Simulation summary

With DFT-LDA, we obtain for BeTiN2 (space group P-6m2) a unit cell volume of 42.72 Å³ and a number of atoms in the cell of 4.
Calculations on NaI (space group Fm-3m) with DFT (PBEsol) yield a cell volume V (Z = 4) of 261.1 Å³ and a volume per atom of 32.64 Å³.
Calculations on monoclinic Li2W2O7 (space group C2/m) with DFT (PBE) yield a unit cell volume of 519.0 Å³ and a number of formula units Z of 2.
Calculations on CGeSi (space group Imma) with DFT (PBEsol) yield a unit cell volume (Z = 4) of 176.0 Å³ and a volume per atom of 14.67 Å³.
With DFT (r2SCAN), we obtain for hexagonal TiNiSn (space group P6_3mc) a unit cell volume (12 atoms) of 204.0 Å³.
Calculations on SrAgSF (space group P4/nmm) with r2SCAN+rVV10 yield a unit cell volume (Z = 2) of 148.1 Å³ and a volume per atom of 18.51 Å³.
With vdW-DF-cx, we obtain for Tl4Nb2S11 (space group P-1) a volume of the conventional unit cell of 846.3 Å³ and a number of atoms in the cell of 34.
With DFT (r2SCAN), we obtain for Ca3Ag2Zn (space group P4/mmm) a volume of the unit cell (6 atoms) of 148.7 Å³ and a volume per atom of 24.79 Å³.
Calculations on rock-salt LiI with DFT (PBEsol) yield a unit cell volume of 207.1 Å³ and a number of atoms in the cell of 8.
Calculations on orthorhombic SrSc4O6 (space group Cmcm) with DFT (r2SCAN) yield a conventional cell volume of 530.2 Å³ and a number of formula units Z of 4.
With N12, we obtain for wurtzite GaAs (space group P63mc) a conventional cell volume of 90.00 Å³, a number of formula units Z of 2 and a volume per atom of 22.50 Å³.
Calculations on rhombohedral Ag5In (space group R32) with DFT (r2SCAN) yield a unit cell volume (hexagonal axes, Z = 3) of 323.0 Å³.
With DFT (r2SCAN), we obtain for Nb2MoW3Cr2N4 (space group I4mm) a volume of the conventional unit cell of 288.4 Å³ and a number of formula units Z of 2.
With r2SCAN+rVV10, we obtain for orthorhombic NaSn(HPO4)F (space group Pnma) a unit-cell volume (36 atoms) of 456.1 Å³.
Calculations on tetragonal Nb3Ga2 (space group P4/mbm) with PET-MAD-S 1.6 (machine-learned potential) yield a conventional cell volume of 167.5 Å³, a number of atoms in the cell of 10 and a volume per atom of 16.75 Å³.
Calculations on monoclinic CoPSe (space group P2_1/c) with PET-OMAD-S (machine-learned potential) yield a cell volume V (Z = 4) of 173.5 Å³.
Calculations on UPtSn (space group P-62m) with DFT (r2SCAN) yield a unit cell volume of 203.8 Å³ and a number of atoms in the cell of 9.
With DFT (r2SCAN), we obtain for cubic Sr3LaP3 (space group Pm-3m) a cell volume (7 atoms) of 228.5 Å³.
Calculations on hexagonal Sc2HfC2Br (space group P6_3/mmc) with DFT (r2SCAN) yield a unit cell volume (12 atoms) of 183.7 Å³.
With DFT (r2SCAN), we obtain for Pd2Sn4Sb (space group R-3m) a unit cell volume (hexagonal axes, Z = 3) of 506.5 Å³.
Calculations on tetragonal Fe2CoNi (space group P4/mmm) with DFT-LDA yield a volume of the unit cell of 42.27 Å³ and a number of formula units Z of 1.
Calculations on tetragonal BaAs2Nb2O9 (space group I4/mmm) with r2SCAN+D3(BJ) yield a volume of the conventional unit cell of 350.6 Å³, a number of atoms in the cell of 28 and a volume per atom of 12.52 Å³.
Calculations on tetragonal Ba2TiNbO6 (space group P4/mmm) with PET-OMat-S (machine-learned potential) yield a unit cell volume (10 atoms) of 137.6 Å³.
With DFT (PBEsol), we obtain for tetragonal Ti2MoRu4Ag (space group P4/mmm) a volume of the conventional unit cell (8 atoms) of 116.0 Å³ and a volume per atom of 14.50 Å³.